When Y6Si2AsSe3 (C2/m, No. 12) is calculated with r2SCAN, the conventional cell volume (24 atoms) is 593.8 Å³ and the volume per atom is 24.74 Å³.
When gallium niobium oxide (Ga2NbO5) (P-1, No. 2) is calculated with r2SCAN, the volume of the conventional unit cell (32 atoms) is 364.2 Å³.
When B4C3 (R-3m) is calculated with PBE, the volume of the conventional unit cell (hexagonal axes, 21 atoms) is 133.2 Å³.
We ran PBE on TiF2 (titanium difluoride) (Fm-3m, No. 225) and found that its cell volume is 140.0 Å³ and its number of formula units Z is 4.
When fluorite-type cobalt disilicide (Fm-3m, No. 225) is calculated with PBE, the unit cell volume is 154.0 Å³ and the number of atoms in the cell is 12.
When AuI (gold(I) iodide) (F-43m, No. 216) is calculated with SevenNet-0+D3(BJ) (machine-learned potential), the unit-cell volume is 263.0 Å³ and the number of atoms in the cell is 8.
When BAl3Sb4 (Pmm2, No. 25) is calculated with optB88-vdW, the unit cell volume is 219.0 Å³, the number of formula units Z is 1 and the volume per atom is 27.38 Å³.
We ran r2SCAN on cobalt gallium germanide (CoGaGe2) (P-3m1, No. 164) and found that its cell volume V is 1203 Å³, its number of atoms in the cell is 72 and its volume per atom is 16.71 Å³.
When Cs6B2SO5 (Pm) is calculated with MACE-MPA-0 (machine-learned potential), the volume of the conventional unit cell (14 atoms) is 472.5 Å³ and the volume per atom is 33.75 Å³.
We ran PBEsol on TiTaNbSi6 (P2) and found that its unit cell volume is 127.6 Å³ and its number of formula units Z is 1.
When titanium tantalum oxide (TiTaO4) (Pc, No. 7) is calculated with r2SCAN+U, the cell volume (12 atoms) is 135.5 Å³ and the volume per atom is 11.29 Å³.
We ran r2SCAN on sodium rhodium nitride (Na2RhN) (Immm, No. 71) and found that its cell volume V (Z = 2) is 140.5 Å³.